* Ba$_3$Si$_2$B$_6$O$_{16}$ (P-1): r²SCAN specific heat capacity at constant volume c$_V$ (T = 298 K) 0.497 J/g·K
* Sc2Cu (Cmcm): r²SCAN Re(ε) at 633 nm -2.0, absorptive part ε$_2$ of the complex permittivity for 633 nm light 13
* ordered Cd$_{0.5}$Zn$_{0.5}$S (P-4m2), indium at the cadmium position (In$_{Cd}$), in the growth that favours it most: r2SCAN with HSE06 band edges ΔH$_f$ (E$_F$ = E$_{VBM}$ + E$_g$/2) -0.38 eV
* Cu$_2$TiS$_3$ (C2/m): r²SCAN V/N 17.1 Å³ per atom
* LiLa$_2$TaO$_6$ (R-3), (11-20) facet, 8.5 Å film: HSE (remark: doubtful: the cells may differ in a second way, such as a distortion that only some of them made, so their differences needn't come from the stated change) surface electron affinity (EA) 2.05 eV
* Ti4MoMn5 (P4/mmm): r²SCAN resistivity × MFP, worst axis 50.0 ×10⁻¹⁶ Ω m²
* BaCaSi (Pnma): r²SCAN B/G ratio 1.63, longitudinal wave speed c$_L$ 4.19 km s⁻¹, speed of sound (transverse waves) 2.43 km s⁻¹, mean sound speed 2.70 km s⁻¹, T$_D$ 250 K, κ$_{ph}$,min 0.49 W/(m K)
* Pb$_2$TiF$_8$ (C2/m): rVV10 avg. NN distance at the Pb site (5 neighbors) 2.497 angstrom
* La$_2$Pt$_2$Al (C2/c): r²SCAN L* value 79, redness (a*) 0.00, CIELAB yellow-blue coordinate b* 11, C* (CIELAB color) 11
* ordered Sn$_{0.25}$Si$_{0.75}$ (P-4m2), +3% uniaxial strain along [100]: DFT-LDA (remark: doubtful: the gap is so narrow that the bands may be crossed or inverted) theoretical direct gap E$_g$,dir 0.111 eV
* amorphous C69N13Si11O7 at 3.003 g/cm³: r2SCAN+rVV10 (remark: a learned potential made the glass) tensile modulus 384 GPa, mean coordination number ⟨r⟩ 3.30, average bond length 1.541 angstrom, per-atom formation energy 0.0598 eV atom⁻¹, pressure P 11 GPa
* AgS$_2$ (C2/m), at 300 K: r2SCAN+rVV10 κ$_L$ 3.3 W/(m K), monoisotopic lattice thermal conductivity 3.3 W/(m K), lattice thermal conductivity including grain-boundary scattering (100 nm grains) 2.6 W/(m K), lattice thermal diffusivity 1.8 mm²/s, constant-volume heat capacity 1.80 MJ/(m³ K), mode-heat-capacity-weighted average anharmonic linewidth as a percentage of frequency 2.6
* C$_{15}$H$_{17}$BrN$_2$O$_4$ (P2$_1$): r2SCAN+rVV10 principal component of the electric field gradient at the bromine site 70.6 ×10²¹ V/m², EFG asymmetry parameter η at the Br site 0.02, absolute value of the nuclear quadrupole coupling constant of bromine 527 MHz, frequency of the uppermost Br NQR line 264 MHz
* Bi$_2$Ge$_3$Se$_6$ (Cm): r2SCAN+D4 V/N 25.9 Å³ per atom
* TiAu$_4$Zn (C2/m): r²SCAN plasma frequency 4.12 eV, RMS Fermi velocity 5.62 ×10⁵ m/s, resistivity–mean free path product (ρλ) 17.4 ×10⁻¹⁶ Ω m², smallest principal plasma frequency 3.16 eV, maximum plasma frequency 4.70 eV, ρλ product along the best axis 12.6 ×10⁻¹⁶ Ω m²
* ordered Mg$_{0.2}$Cd$_{0.8}$Se (I-4): r2SCAN+rVV10 average on-site IFC (Mg) 98 N/m, average on-site IFC (Cd) 90 N/m, average on-site IFC (Se) 118 N/m
* CuZnCr$_4$S$_8$ (F-43m): r²SCAN elastic tensor component C$_{11}$ 140 GPa, elastic tensor component C$_{12}$ 73.2 GPa, elastic tensor component C$_{44}$ 38.3 GPa
* MgSc$_2$ZrO$_6$ (R3): rigid-ion Morse (force field) lowest zone-center optical phonon frequency (negative if imaginary) 217.1 1/cm
* Eu$_2$Sc$_2$Ge$_2$O (I4/mmm): r²SCAN principal component of the electric field gradient at the europium site 2.44 ×10²¹ V/m², EFG asymmetry parameter η at the Eu site 0.00, absolute value of the nuclear quadrupole coupling constant of europium 53.2 MHz, frequency of the uppermost Eu NQR line 16.0 MHz, principal component of the electric field gradient at the scandium site -2.30 ×10²¹ V/m², EFG asymmetry parameter η at the Sc site 0.22
* KCe$_2$N$_3$ (P6$_3$/mmc): r2SCAN+SOC spin-splitting energy ΔE (VB) 0.00 meV, spin-splitting parameter α of the valence band 0.00 eV Å, conduction-band spin splitting 0.00 meV, conduction-band spin-splitting coefficient α 0.00 eV Å
* Ca2Fe2O5 (Pnma): GGA-PBE isotropic modulus of rigidity 49.1 GPa, Young's modulus (isotropic average) 130 GPa, Poisson's ratio (polycrystalline average) 0.320, elastic tensor component C$_{11}$ 183 GPa, elastic tensor component C$_{12}$ 87.9 GPa, elastic tensor component C$_{13}$ 83.7 GPa
* ethylenediammonium tetrachlorocadmate (P2$_1$/c): r2SCAN+rVV10 shifted to the HSE06 gap direct absorption edge (α = 1 μm⁻¹) 5.36 eV, theoretical onset–gap separation (E$_{onset}$ − E$_{gap}$) 0.62 eV, direct absorption edge (α = 10 μm⁻¹) 5.68 eV, direct-transition absorption coefficient α(589 nm) 0.00 per μm, photovoltaic efficiency limit of a 0.5 μm film from direct optical transitions 0.0 %
* Pb$_6$B$_{10}$O$_{21}$ (P-1), missing oxygen atom (v$_{O}$), site 2i at 0.35 0.42 0.2: HSE (remark: further charges may be stable) (+2/0) level relative to the valence band maximum 3.09 eV, (+2/0) level's depth below the conduction band minimum 1.27 eV
* Nb$_5$Cu$_4$Ge$_4$ (I4/m): r²SCAN E$_f$ -0.38 eV atom⁻¹
* low-temperature phase MnBi (P63/mmc), (0001) surface, ending in half a plane of Mn over Bi: r²SCAN outward relaxation of surface Mn atoms relative to the slab center -0.24 angstrom
* RbCuInF6 (#162): r²SCAN V/N 17.5 Å³ per atom
* ordered InCl$_{0.6}$I$_{0.4}$ (C2/m), (100) facet, 19.0 Å film: SCAN+rVV10 surface electron affinity (EA) 3.44 eV
* La2Co5Ga4 (Fmmm): r2SCAN+SOC spin magnetization 0.22 T
* Ba$_2$RuIrGe$_2$ (P-4m2): r2SCAN+rVV10 absolute value of the nuclear quadrupole coupling constant of germanium 5.00 MHz, frequency of the uppermost Ge NQR line 0.778 MHz
* Ba$_3$Pd$_4$Zn$_4$ (I-43m): r²SCAN E$_f$ -0.52 eV atom⁻¹
* Nb$_2$NiRuSn$_2$ (I-42d), boron at the tin position (B$_{Sn}$), in the growth that favours it most: r2SCAN with HSE06 band edges (remark: further charges may be stable) formation energy (charge +1, Fermi level at VBM) 3.69 eV, formation energy (charge 0, Fermi level at VBM) 4.02 eV, formation energy (charge -1, Fermi level at VBM) 4.18 eV
* UFeSe$_3$ (Cmcm): r²SCAN (remark: doubtful: it relaxed to a cell whose proportions differ from the given one's by over 8%) E$_f$ -1.06 eV atom⁻¹